Simulation summary

Q: What does r²SCAN give for Fe3Al in Immm?
A: The DOS at E_F is 0.43 per eV per atom.

Task: estimate the r²SCAN result for alpha-ThSi2-type LaSi₂ in I4₁/amd, no. 141.
Answer: lowest q = 0 optical phonon frequency ν_opt (minus sign if imaginary) 106.5 cm^-1

Task: estimate the r²SCAN+U result for NiCr3(SO4)6 in R3.
Answer: Ni 3d orbital occupancy per atom 8.2, occupied Ni 3d band centre relative to the VBM -2.24 eV, Cr 3d orbital occupancy per atom 4.0, occupied Cr 3d band centre relative to the VBM -2.67 eV, S 3p orbital occupancy per atom 1.2 and occupied S 3p band centre relative to the VBM -6.73 eV

Q: What does HSE give for Mn1 Nb1 Ta1 in P3m1, no. 156?
A: The electronic density of states near the Fermi level (within about 0.2 eV) is 0.439 states/eV per atom and the average band velocity magnitude at E_F is 6.606 10⁵ m/s.

Q: What does r²SCAN give for Li substituting for Al in non-crystalline Al₂O₃ (average over sites) (remark: the same calculation in HSE06 failed its lab check; a learned potential made the glass)?
A: The (0/1-) CTL above the VBM is 0.64 eV, the (1-/2-) CTL above the VBM is 0.85 eV and the (0/2-) CTL above the VBM is 0.74 eV.

Q: What does HSE give for As1 Ir1 Te1 in Pmn2₁, no. 31 (+2% (100) biaxial strain, out-of-plane dimension fixed)?
A: The calculated lowest direct band-gap energy E_dir is 1.941 eV, the strain energy per atom is 17.55 meV per atom and the ⟨σ_∥⟩ (tension positive) is 6.571 GPa.

Task: estimate the HSE result for Sb substituting for W in non-crystalline WO₃ (remark: this method missed its lab check; a learned potential made the glass; only 3 of 6 sites gave a value).
Answer: trap level σ over sites (vertical transition -2 → -3, energies from E_v) 0.34 eV

Q: What does r²SCAN give for Mo3Al8 in C2/m (at 600 K)?
A: The lattice thermal conductivity is 6.8 W/(m K), the lattice thermal conductivity κ_pure of isotopically pure material is 6.9 W/(m K), the κ_lat (grain size 100 nm) is 5.4 W/(m K), the lattice thermal diffusivity is 2.6 mm²/s, the isochoric volumetric heat capacity is 2.67 MJ/(m³ K) and the heat-capacity-weighted relative anharmonic linewidth (% of phonon frequency) is 1.5.

Task: estimate the r²SCAN result for Co5 Ir1 in Pmmn, no. 59.
Answer: Co–Co nearest-neighbor distance 2.47 angstrom and shortest Co–Ir bond length 2.54 angstrom

Q: What does r²SCAN+rVV10 give for Fr3 K1 Po2 in P4̄m2, no. 115?
A: The calculated smallest valence-to-conduction band separation at the same k-point is 1.39 eV, the bandgap calculated with spin–orbit coupling (SOC) is 0.92 eV and the calculated spin-orbit-corrected direct band-gap energy is 0.95 eV.

Q: What does r²SCAN give for Mg1 Nb4 Pt5 in P4/mmm, no. 123?
A: The maximum ρλ over the transport axes is 24.3 ×10⁻¹⁶ Ω m².

Task: estimate the r²SCAN+rVV10 result for Bi5 K1 Ti3 in P6/mmm, no. 191.
Answer: absorption cross section per particle volume (C_abs/V) for a small sphere immersed in water, 400 to 700 nm 15 μm²/μm³ and absorption cross section per particle volume (C_abs/V) for a small sphere immersed in water, 700 to 1350 nm 6.9 μm²/μm³

Q: What does r²SCAN give for CoRhAs in P4/nmm?
A: The cobalt electric field gradient (V_zz) is 2.81 ×10²¹ V/m², the asymmetry parameter of the electric field gradient at Co is 0.70, the Co NQCC (absolute value) is 28.6 MHz, the highest nuclear quadrupole resonance frequency of cobalt is 5.81 MHz, the rhodium electric field gradient (V_zz) is -1.58 ×10²¹ V/m² and the asymmetry parameter of the electric field gradient at Rh is 0.11.

Task: estimate the HSE result for As6 Ba3 In2 Sr6 Te3 in Aem2, no. 39.
Answer: calculated smallest valence-to-conduction band separation at the same k-point 1.51 eV and bandgap calculated with spin–orbit coupling (SOC) 1.40 eV

Q: What does r²SCAN give for Ir1 N1 V2 in R3m, no. 160?
A: The interband contribution to ε_2 at 0.5 eV is 89, the interband contribution to ε_2 at 0.75 eV is 64, the interband contribution to ε_2 at 1 eV is 50, the interband contribution to ε_2 at 1.25 eV is 37, the interband contribution to ε_2 at 1.5 eV is 40 and the interband contribution to ε_2 at 2 eV is 39.

Q: What does r²SCAN give for B1 Co1 Hf1 Ru2 in P4/mmm, no. 123?
A: The Co NQCC (absolute value) is 43.4 MHz, the highest nuclear quadrupole resonance frequency of cobalt is 9.30 MHz, the ruthenium electric field gradient (V_zz) is -8.22 ×10²¹ V/m², the asymmetry parameter of the electric field gradient at Ru is 0.96, the Ru NQCC (absolute value) is 91.4 MHz and the highest nuclear quadrupole resonance frequency of ruthenium is 24.3 MHz.

Task: estimate the r²SCAN+U+rVV10 result for Cs2Mn3Cl8 in C2/m.
Answer: average QTAIM charge of Cs 0.88 e, average QTAIM charge of Mn 1.46 e and average QTAIM charge of Cl -0.77 e

Q: What does HSE give for the ordered ZnSiAs₁.₅P₀.₅ (111̄) surface in C2, no. 5 (top layer ZnSiAsP, then SiAs, from the bulk band edges)?
A: The surface electron affinity is 3.7 eV.

Q: What does HSE give for Cl5 Pr1 Rb2 in Pnma, no. 62?
A: The electronic dielectric constant is 2.78, the optical refractive index is 1.67, the birefringence δ is 0.030, the R (below E_g) is 0.062 and the electronic polarisability is 20.8 Å³ per formula unit.

Task: estimate the r²SCAN+rVV10 result for Ba3 Br2 S4 in C2/c, no. 15.
Answer: convex hull distance ΔE_hull 7 meV per atom, cohesive energy of the solid 4.41 eV/atom and density 4.18 g cm⁻³

Q: What does r²SCAN+SOC give for Hf1 N2 Ru1 Ti2 in Pm, no. 6?
A: The electronic density of states near the Fermi level (within about 0.2 eV) is 0.490 states/eV per atom.

Q: What does r²SCANh give for Ir4 Li5 Sc4 Sn5 Ta1 Zn1 in I4̄, no. 82?
A: The formation enthalpy is -0.8 eV/atom.

Q: What does PBEsol+DMFT give for Ca4Mn3Zn in Pmm2 (at 1.5 GPa)?
A: The maximum PM-phase persistent d-shell moment is 3.764 Bohr magnetons and the maximum short-time (τ = 0) d-shell moment is 3.821 Bohr magnetons.

Task: estimate the r²SCAN+U result for Cl5 Li1 Np1 in C2/c, no. 15.
Answer: average QTAIM charge of Li 0.91 e, average QTAIM charge of Np 2.38 e and average QTAIM charge of Cl -0.66 e

Q: What does PET-MAD-S 1.6 (machine-learned potential) give for ZnMoN2 in P63mc (+2% biaxial strain in the (10-10) plane)?
A: The lowest q = 0 optical phonon frequency ν_opt (minus sign if imaginary) is 62.92 cm^-1.

Q: What does r²SCAN+rVV10 give for C18H30Ag6N4O18S2 in P-1?
A: The m_e* is 7.80 m₀.

Q: What does r²SCAN+rVV10 give for C₁₀H₆N₄O₅Zn in P1̄, no. 2?
A: The m_e* is 14.00 m₀.

Q: What does r²SCAN give for Sc6Mo7 in R-3m?
A: The color coordinate L* is 83, the CIELAB a* is -2, the CIELAB yellow-blue coordinate b* is 6 and the chroma C* is 6.

Q: What does r²SCAN give for Cr2 K2 O7 in C2/c, no. 15?
A: The electron Fröhlich coupling constant is 13.7 and the effective longitudinal optical phonon frequency is 31 meV.

Task: estimate the r²SCAN+D3(BJ) result for ordered K₀.₅Na₀.₅ZnP in P3̄m1, no. 164 (remark: doubtful: it includes the strain energy of another functional's geometry).
Answer: formation enthalpy -0.6 eV/atom

Q: What does HSE give for K6SbF12 in R-3?
A: The calculated energy gap for one spin direction is 5.82 eV.

Q: What does r²SCAN give for the Al8 Cu4 Np1 (110) surface in I4/mmm, no. 139 (top layer 2 Al, then 2 Al and NpCu₂)?
A: The WF is 4.3 eV.